* Pd8BBi2 (space group C2/m): r2SCAN states at the Fermi level 0.38 per eV per atom
* La2CuMnSe5 (space group Cmc2_1, no. 36): r2SCAN nearest neighbours (Cu–Se) 2.39 Å, nearest neighbours (Mn–Se) 2.59 Å, nearest neighbours (La–Se) 3.04 Å
* CrSbTe3 (space group Pnma): r2SCAN+rVV10 electron density of states mass 2.7 m_e, effective density of conduction states at 300 K 1.1e+20 per cm³, distance to the next conduction band of its spin 0.01 eV, hole mass 0.80 m_e, hole density of states mass 0.76 m_e, effective density of valence states at 300 K 1.7e+19 per cm³
* La6ScTe8 (space group R-3, no. 148): r2SCAN+rVV10 states at the Fermi level 0.40 per eV per atom
* iridium monoboride (space group Cmcm, no. 63): r2SCAN volume 11.5 Å³ per atom
* LiY4Se5 (space group I4/m, no. 87): r2SCAN electrons per atom (filled shells, Y 4d) 2.1, electrons per atom (filled shells, Se 4p) 4.7, band centre from the Fermi level (filled shells, Se 4p) -4.87 eV
* CaNiAsN (space group P4/nmm, no. 129): HSE06 lowest optical phonon at the zone centre (negative if imaginary) 135.8 cm⁻¹
* Ba3Zr2S7 (space group I4/mmm, no. 139), n-type carriers: HSE06 + SOC Seebeck coefficient at 300 K (doping 1e+18 per cm³) -424 μV/K, Seebeck coefficient at 300 K (doping 1e+19 per cm³) -230 μV/K, Seebeck coefficient at 300 K (doping 1e+20 per cm³) -79 μV/K